Computed values

At the Boltzmann equation in r2SCAN+rVV10 level, cubic antiperovskite Mg<sub>3</sub>SbN (temperature: 300) shows a mean phonon thermal conductivity κ<sub>ph</sub> at 300 K calculated using r2SCAN with van der Waals corrections of 9.15 W/(m K), a r2SCAN BTE phonon thermal conductivity κ<sub>ph</sub> in the direction of poorest heat conduction at 300 K of 9.15 W/(m K), a ratio of κ<sub>L</sub> in the most conductive direction to that in the least conductive at 300 K (Boltzmann transport, r²SCAN) of 1.00, a r2SCAN Boltzmann-equation mean phonon linewidth relative to frequency at 300 K of 1.4 % and a ratio of coherence conductivity κ<sub>c</sub> to total lattice thermal conductivity κ<sub>L</sub> at 300 K (BTE with the r2SCAN functional) of 3 %.